Simulation summary

Calculations on GeSi$_{5}$ (space group C222, orthorhombic) (+3% biaxial strain in the (001) plane) with HSE06 yield a maximum first-shell bond length around germanium of 2.424 Å and an out-of-plane strain normal to (001) of -2.207 %.

Calculations on SnGe (space group C2/m) (-3.6% biaxial strain in the (010) plane) with r²SCAN yield a maximum first-shell bond length around germanium of 2.540 Å.